Simulation summary

compound & space group & case & theory & remark & result & experiment \\
\hline
Mg$_2$Bi & P4/nmm & - & r²SCAN+rVV10 & - & density of states at the Fermi energy including spin-orbit interaction 0.41 per eV per atom & - \\
Ba$_2$LaNbO$_6$ & C2/m & $\mathrm{V_{Nb}}$ defect & r²SCAN with HSE06 band edges & - & E(3+/2+) - E$_{VBM}$ 1.08 eV; E$_{CBM}$ - E(3+/2+) 3.50 eV; E(1-/3-) - E$_{VBM}$ 2.04 eV; E$_{CBM}$ - E(1-/3-) 2.54 eV & - \\
Ba$_2$La$_2$Mn$_4$O$_{11}$ & Cmmm & - & r²SCAN+U & - & energy above the convex hull 0.0 meV per atom; theoretical density 6.40 g/cm³ & - \\
TiY$_3$N$_4$ & Pm & - & hybrid DFT (HSE06) & - & formation enthalpy -1.6 eV/atom & - \\
NiRh3 & P63/mmc & (20-21) surface & DFT (r2SCAN) & - & surface formation energy 2.3 J/m² & - \\
CrMoSe$_4$ & P$\bar{6}$m2 & absolute temperature 600 K & r²SCAN+rVV10 & - & percentage ratio of third-order to harmonic forces under classical thermal sampling 20; percent of heat-carrying phonon scattering due to four-phonon processes 9; coherence contribution to lattice thermal conductivity in percent 0.00 & - \\
Ba$_2$FeO$_4$ & P2$_1$/c & - & r²SCAN+U & - & hole effective mass at 14° from the a axis 15 m_e; hole eff. mass (b direction) 17 m_e; hole effective mass at 14 degrees from the direction perpendicular to the ab plane 48 m_e & - \\
Mg2ZnP2 & P3m1 & - & ensemble Monte Carlo (on r²SCAN's valleys corrected by HSE06) & with couplings borrowed from higher states & v$_{drift}$ (electrons, F = 100 kV/cm) 1.15 10⁷ cm/s & - \\
AuSnAs & P3m1 & $\mathrm{Pb_{Sn}}$ defect, 1 out of 9 & BEEF-vdW & doubtful: it includes the strain energy of another functional's geometry & substitution energy E$_{sub}$ 0.3 eV & - \\
Pd$_8$GeTe$_2$ & C2/m & - & hybrid DFT (HSE06) & - & calculated bandgap energy 0.0 eV & - \\
ordered TiNiGe$_{0.5}$Si$_{0.5}$ & R3m & - & DFT (r2SCAN) & - & frequency of the lowest Γ-point optical mode (negative values denote imaginary frequencies) 97.27 1/cm & - \\
KNdPdO3 & C2/m & - & DFT (r2SCAN) & - & 11 component of the elastic stiffness tensor in Voigt notation 219 GPa; 12 component of the elastic stiffness tensor in Voigt notation 66.0 GPa; 13 component of the elastic stiffness tensor in Voigt notation 39.0 GPa; 22 component of the elastic stiffness tensor in Voigt notation 267 GPa; 23 component of the elastic stiffness tensor in Voigt notation 35.1 GPa; 33 component of the elastic stiffness tensor in Voigt notation 85.4 GPa & - \\
Fe2P-type zirconium(IV) oxide & - & - & hybrid DFT (HSE06) & - & calculated bandgap energy 3.2 eV & ZrO2 (phase not stated): band gap = 5.8 eV \\
ordered Sr$_{0.5}$Ca$_{0.5}$TiO$_3$ & Pmc2$_1$ & absolute temperature 300 K & DFT (r2SCAN) & - & phonon frequency below which 50% of the heat is carried for a grain size of 100 nm 175 1/cm; phonon frequency below which 90% of the heat is carried for a grain size of 100 nm 379 1/cm & - \\
LuCu$_5$ & F$\bar{4}$3m & - & DFT (r2SCAN) & - & g(E$_F$) 0.54 per eV per atom & - \\
ZrPd2Zn3 & P4mm & - & DFT (r2SCAN) & - & theoretical density 8.959 g/cm³; mean distance to the closest neighbouring atom 2.670 Å; lattice constant a 3.165 Å; lattice parameter c 9.257 Å; mean distance between the zirconium site and the 14 closest atoms 3.020 Å & - \\
ZnFeSiO$_4$·H$_2$O & Cc & - & r²SCAN+U & - & energy above the convex hull 17 meV per atom; theoretical density 3.97 g/cm³ & - \\
Rh$_5$In$_2$As & Pbam & - & DFT (r2SCAN) & - & bare conduction-electron plasma energy E$_p$ 2.48 eV; unscreened plasma energy (minimum over polarisation directions) 2.04 eV; first (lowest) plasmon energy 18.53 eV; Q$_{LSP}$ (−ε′/ε″) at 633 nm 0.29; fraction of incident sunlight absorbed by an opaque specimen 40 %; visible light transmittance of a 10 nm film 21 % & - \\
Li$_2$In$_2$SiSe$_6$ & Cc & $\mathrm{Si_{In}}$ defect, under growth conditions most conducive to the defect, on the 4a site at (0.02, 0.4, 0.31) & r²SCAN+rVV10 with HSE06 band edges & further charges may be stable & defect formation energy ΔH$_D$,q (q = +1, E$_F$ = E$_V$) -0.94 eV; defect formation energy ΔH$_D$,q (q = -1, E$_F$ = E$_V$) 3.64 eV & - \\
BaHf(BO$_3$)$_2$ & R$\bar{3}$c & n-type carriers & r²SCAN + spin-orbit coupling & - & Seebeck coefficient at 600 K and a carrier concentration of 1e+18 cm⁻³ -617 μV K⁻¹; Seebeck coefficient at 600 K and a carrier concentration of 1e+19 cm⁻³ -419 μV K⁻¹; Seebeck coefficient at 600 K and a carrier concentration of 1e+20 cm⁻³ -227 μV K⁻¹; Seebeck coefficient at 600 K and a carrier concentration of 1e+21 cm⁻³ -77 μV K⁻¹ & - \\
BeCdHgSe$_3$ & Cm & - & GLLB-SC & - & average electron effective mass 0.11 m_e & - \\
Li$_4$InTcO$_6$ & C2 & - & DFT (r2SCAN) & - & average electron effective mass 5.40 m_e & - \\
L12 Fe3Pt & Pm-3m & -1.5% biaxial strain in the (111) plane & DFT (r2SCAN) & - & frequency of the lowest Γ-point optical mode (negative values denote imaginary frequencies) 120.5 1/cm & - \\
PbCdCl$_4$ & C2/m & - & r²SCAN shifted to the HSE06 gap + spin-orbit coupling & - & refractive index n (λ → ∞) 1.99; ion-clamped dielectric constant 3.95; n(589 nm) 2.05; birefringence in the long-wavelength limit 0.120; birefringence at 589 nm 0.134; Abbe's number 21 & - \\